wurtzite ZnS [P63mc, No. 186] / r²SCAN / energy relative to the P3m1 structure: 1.77 meV/atom